First-principles data

NaAlSi [#129]
functional: GGA-PBEsol
electronic density of states near the Fermi level (within about 0.2 eV): 0.143 states/eV per atom
ħω_p (directional average): 1.998 eV
basal-plane Drude plasma energy ħω_p: 2.430 eV
c-axis Drude plasma frequency: 0.415 eV
directionally averaged resistivity–mean free path product: 56.82 10⁻¹⁶ Ω m²
basal-plane ρλ: 38.99 10⁻¹⁶ Ω m²